Simulation summary

Q: What does r2SCAN give for ternesite (Ca₅Si₂O₈(SO₄))?
A: The electron density of states mass is 0.58 m_e, the effective density of conduction states at 300 K is 1.1e+19 per cm³, the distance to the next conduction band is 0.39 eV, the hole mass is 8.5 m_e, the hole density of states mass is 9.8 m_e and the effective density of valence states at 300 K is 7.7e+20 per cm³.

Q: What does r2SCAN+U give for Fr₂LiCeBr₆ (Fm3̄m)?
A: The electron density of states mass is 19 m_e, the effective density of conduction states at 300 K is 2e+21 per cm³, the distance to the next conduction band of its spin is 0.00 eV, the distance to the conduction bottom of the other spin is 0.89 eV, the hole density of states mass is 22 m_e and the effective density of valence states at 300 K is 2.7e+21 per cm³.

Task: estimate the r2SCAN result for AgPtRhO₄ (Imma).
Answer: electron density of states mass 2.3 m_e, effective density of conduction states at 300 K 8.7e+19 per cm³, distance to the next conduction band 0.17 eV, hole mass 3.7 m_e, hole density of states mass 7.6 m_e and effective density of valence states at 300 K 5.3e+20 per cm³

Task: estimate the r2SCAN+U result for CoFeRhO₄ (P4₁22).
Answer: electron density of states mass 19 m_e, effective density of conduction states at 300 K 2.1e+21 per cm³, distance to the next conduction band of its spin 0.00 eV, distance to the conduction bottom of the other spin 0.25 eV, hole mass 3.0 m_e and hole density of states mass 1.9 m_e

Task: estimate the r2SCAN+rVV10 result for Pb₂HgCl₄ (C2/m).
Answer: electron density of states mass 0.35 m_e, effective density of conduction states at 300 K 5.3e+18 per cm³, distance to the next conduction band 2.09 eV, hole mass 0.55 m_e, hole density of states mass 1.4 m_e and effective density of valence states at 300 K 4e+19 per cm³

Task: estimate the r2SCAN+rVV10 result for AgScNpSe₄ (Imma).
Answer: electron density of states mass 14 m_e, effective density of conduction states at 300 K 1.2e+21 per cm³, distance to the next conduction band of its spin 0.00 eV, hole mass 2.1 m_e, hole density of states mass 2.0 m_e and effective density of valence states at 300 K 7.3e+19 per cm³

Q: What does r2SCAN+U give for InCr2F6 (C2)?
A: The electron density of states mass is 8.5 m_e, the effective density of conduction states at 300 K is 6.2e+20 per cm³, the distance to the next conduction band of its spin is 0.07 eV, the hole density of states mass is 29 m_e, the effective density of valence states at 300 K is 3.9e+21 per cm³ and the distance to the next valence band of its spin is 0.91 eV.

Q: What does r2SCAN+rVV10 give for Tl₃LaTm₂Te₆ (C2/m)?
A: The electron density of states mass is 3.0 m_e, the effective density of conduction states at 300 K is 1.3e+20 per cm³, the distance to the next conduction band is 0.00 eV, the hole mass is 0.25 m_e, the hole density of states mass is 0.24 m_e and the effective density of valence states at 300 K is 3e+18 per cm³.

Q: What does r2SCAN+rVV10 give for SmTbO2Br2 (P4mm)?
A: The electron density of states mass is 0.65 m_e, the effective density of conduction states at 300 K is 1.3e+19 per cm³, the distance to the next conduction band is 0.45 eV, the hole mass is 1.9 m_e, the hole density of states mass is 2.2 m_e and the effective density of valence states at 300 K is 8.2e+19 per cm³.

Q: What does r2SCAN+rVV10 give for RbK₂BAs₂ (C2/c)?
A: The electron density of states mass is 0.55 m_e, the effective density of conduction states at 300 K is 1e+19 per cm³, the distance to the next conduction band is 0.62 eV, the hole mass is 1.2 m_e, the hole density of states mass is 1.2 m_e and the effective density of valence states at 300 K is 3.4e+19 per cm³.

Task: estimate the r2SCAN+rVV10 result for Ga₂SbTe₄Cl₇ (P2₁/c).
Answer: electron density of states mass 1.8 m_e, effective density of conduction states at 300 K 6.2e+19 per cm³, distance to the next conduction band 0.00 eV, hole mass 1.8 m_e, hole density of states mass 3.3 m_e and effective density of valence states at 300 K 1.5e+20 per cm³

Task: estimate the r2SCAN result for Na₃Li₂IO₆ (C2/m).
Answer: electron density of states mass 0.55 m_e, effective density of conduction states at 300 K 1e+19 per cm³, distance to the next conduction band 4.29 eV, hole mass 7.4 m_e, hole density of states mass 9.0 m_e and effective density of valence states at 300 K 6.8e+20 per cm³

Q: What does r2SCAN+rVV10 give for K₃NdAc₂Se₆ (C2/m)?
A: The electron density of states mass is 1.1 m_e, the effective density of conduction states at 300 K is 3e+19 per cm³, the distance to the next conduction band is 0.35 eV, the hole mass is 1.5 m_e, the hole density of states mass is 1.9 m_e and the effective density of valence states at 300 K is 6.6e+19 per cm³.

Q: What does r2SCAN+rVV10 give for C₄H₈N₁₀O₆ (P2₁/c)?
A: The electron density of states mass is 13 m_e, the effective density of conduction states at 300 K is 1.2e+21 per cm³, the distance to the next conduction band is 0.00 eV, the hole mass is 5.9 m_e, the hole density of states mass is 11 m_e and the effective density of valence states at 300 K is 9e+20 per cm³.

Task: estimate the r2SCAN result for Y₂MnO₂Se₂ (Cmc2₁).
Answer: electron density of states mass 5.6 m_e, effective density of conduction states at 300 K 3.3e+20 per cm³, distance to the next conduction band of its spin 0.26 eV, hole mass 3.8 m_e, hole density of states mass 5.0 m_e and effective density of valence states at 300 K 2.8e+20 per cm³

Q: What does r2SCAN+U+rVV10 give for Cs2VCl4 (I4/mmm)?
A: The electron density of states mass is 3.6 m_e, the effective density of conduction states at 300 K is 1.7e+20 per cm³, the distance to the next conduction band of its spin is 0.23 eV, the hole mass is 26 m_e, the hole density of states mass is 21 m_e and the effective density of valence states at 300 K is 2.4e+21 per cm³.

Task: estimate the r2SCAN result for YCu3S3 (P-31m).
Answer: electron density of states mass 2.5 m_e, effective density of conduction states at 300 K 9.8e+19 per cm³, distance to the next conduction band 0.03 eV, hole mass 0.65 m_e, hole density of states mass 1.2 m_e and effective density of valence states at 300 K 3.3e+19 per cm³

Q: What does r2SCAN give for AgInF4 (Cmmm)?
A: The electron density of states mass is 0.50 m_e, the effective density of conduction states at 300 K is 9e+18 per cm³, the distance to the next conduction band is 4.47 eV, the hole mass is 12 m_e, the hole density of states mass is 18 m_e and the effective density of valence states at 300 K is 2e+21 per cm³.

Task: estimate the r2SCAN+rVV10 result for CsAgPuSe₃ (Cmcm).
Answer: electron density of states mass 7.3 m_e, effective density of conduction states at 300 K 5e+20 per cm³, distance to the next conduction band of its spin 0.00 eV, hole mass 1.9 m_e, hole density of states mass 3.0 m_e and effective density of valence states at 300 K 1.3e+20 per cm³

Q: What does r2SCAN give for Al2O3 (P-31c)?
A: The electron density of states mass is 0.41 m_e, the effective density of conduction states at 300 K is 6.6e+18 per cm³, the distance to the next conduction band is 1.86 eV, the hole mass is 3.0 m_e, the hole density of states mass is 5.6 m_e and the effective density of valence states at 300 K is 3.3e+20 per cm³.

Q: What does r2SCAN+rVV10 give for KCeAgTe₃ (P2₁/m)?
A: The electron density of states mass is 34 m_e, the effective density of conduction states at 300 K is 4.9e+21 per cm³, the distance to the next conduction band is 0.00 eV, the hole mass is 1.0 m_e, the hole density of states mass is 2.3 m_e and the effective density of valence states at 300 K is 9e+19 per cm³.

Task: estimate the r2SCAN+rVV10 result for Tl4HgI6 (P4/mnc).
Answer: electron density of states mass 0.47 m_e, effective density of conduction states at 300 K 8.1e+18 per cm³, distance to the next conduction band 0.34 eV, hole mass 0.55 m_e, hole density of states mass 0.52 m_e and effective density of valence states at 300 K 9.4e+18 per cm³

Q: What does r2SCAN+rVV10 give for RaPoI (Immm)?
A: The electron density of states mass is 2.2 m_e, the effective density of conduction states at 300 K is 8.4e+19 per cm³, the distance to the next conduction band is 1.75 eV, the hole mass is 1.2 m_e, the hole density of states mass is 2.3 m_e and the effective density of valence states at 300 K is 8.7e+19 per cm³.

Q: What does r2SCAN+rVV10 give for C₃H₆LiO₇P (P1̄)?
A: The electron density of states mass is 4.3 m_e, the effective density of conduction states at 300 K is 2.3e+20 per cm³, the distance to the next conduction band is 0.35 eV, the hole mass is 22 m_e, the hole density of states mass is 17 m_e and the effective density of valence states at 300 K is 1.8e+21 per cm³.